r2SCAN+rVV10 predicts that ordered SnTe$_{0.5}$Se$_{1.5}$ (space group Pm, no. 6) (absolute temperature 600 K) has a median free path (heat carriers) of 13 nm, a median speed (heat carriers) of 2.1 km/s and a median lifetime (heat carriers) of 5.4 ps.
DFT (r2SCAN) predicts that Sr as a dilute alloying solute in L10 NiPt (space group P4/mmm, no. 123) (remark: it replaces Ni; with a chemical potential of -0.16 eV for the replaced atom) has a heat of solution from its element of 1.33 eV.
DFT (r2SCAN) gives Mg4Ni2Sn5 (space group P2/m) a reflectance (450 nm) of 70 %, a reflectance (550 nm) of 71 %, a reflectance (633 nm) of 73 % and a reflectance (650 nm) of 74 %.
DFT (r2SCAN) predicts that Al$_{3}$OsU$_{2}$ (space group P6$_{3}$/mmc, no. 194) has an absorption of a small sphere in water (400 to 700 nm) of 11 μm²/μm³ and an absorption of a small sphere in water (700 to 1350 nm) of 3.2 μm²/μm³.
r2SCAN+rVV10 predicts that C$_{36}$H$_{16}$F$_{10}$O$_{2}$ (space group P-1, no. 2) has an energy above hull of 266 meV/atom, a cohesive energy of 5.53 eV/atom and a density of 1.76 g/cm³.
hybrid DFT (HSE06) gives MgO$_{3}$Pd (space group R3c, no. 161) a calculated least direct gap of 2.17 eV.
DFT (r2SCAN) gives Ba3ZrF10 (space group Cmcm) a gap slope with pressure of 9.3 meV/GPa, a calculated gap slope with log volume of -0.61 eV, a calculated least direct gap slope with log volume of -0.61 eV and a hydrostatic bulk modulus of 65.1 GPa.
DFT (r2SCAN) gives C$_{3}$Hf$_{4}$N (space group P4/mmm, no. 123) a resistivity from phonons at 300 K (in the basal plane) of 12.65 μΩ cm, a resistivity from phonons at 300 K (along c) of 19.00 μΩ cm, an electron-phonon coupling constant λ of 0.336 and an electrons' mean free path at 300 K of 13.67 nm.